Crystal  Symmetry  Case  Theory  Remark  Result
NaYRuH6  F-43m  interstitial Ru  HSE06 hybrid DFT  further charges may be stable  E(+1/+2) - E_VBM 2.58 eV; E_CBM - E(+1/+2) 1.36 eV; E(0/+1) - E_VBM 2.99 eV; E_CBM - E(0/+1) 0.96 eV
LaCoIr2Ga4  R-3m  -  r2SCAN meta-GGA  -  DOS at E_F with SOC 0.45 per eV per atom
BaCu2Ga  R-3m  -  r2SCAN meta-GGA  -  ΔE_f -0.3 eV atom⁻¹
MoPd6Ga  P4/mmm  -  r2SCAN meta-GGA  -  ⟨q_Bader⟩(Mo) 1.06 e; ⟨q_Bader⟩(Pd) -0.28 e; ⟨q_Bader⟩(Ga) 0.64 e